DFT results

1. Zn2HgS3 in Fdd2, orthorhombic: hybrid DFT (HSE06) ε_∞ 5.87, refractive index 2.42, double refraction 0.021, reflectivity below the band gap 0.173, α_e 19.0 Å³ per formula unit